According to DFT-r2SCAN, Sc2AlC [P63/mmc] (no spin) has a shear modulus of 61 GPa and a Young's modulus of 150 GPa.

According to r²SCAN+rVV10, BaAg2SnAs [I4mm] has a field gradient Vzz (Sn) of 11.8 ×10²¹ V/m², a field gradient's asymmetry (Sn) of 0.00, a field gradient Vzz (As) of 13.6 ×10²¹ V/m², a field gradient's asymmetry (As) of 0.00, a quadrupole coupling size (As) of 102 MHz and a highest NQR line (As) of 51.0 MHz.